Q: What does r2SCAN meta-GGA give for orthorhombic Ta3SiC in #63?
A: The compliances at 0 K (S11) is 3.87 1/TPa, the compliances at 0 K (S22) is 4.34 1/TPa, the compliances at 0 K (S33) is 2.63 1/TPa, the compliances at 0 K (S12) is -1.80 1/TPa, the compliances at 0 K (S13) is -0.80 1/TPa and the compliances at 0 K (S23) is -0.82 1/TPa.

Task: estimate the r2SCAN meta-GGA result for orthorhombic La2SnO2S3 in #62.
Answer: compliances at 0 K (S11) 8.42 1/TPa, compliances at 0 K (S22) 12.3 1/TPa, compliances at 0 K (S33) 9.66 1/TPa, compliances at 0 K (S12) -3.28 1/TPa, compliances at 0 K (S13) -0.92 1/TPa and compliances at 0 K (S23) -3.53 1/TPa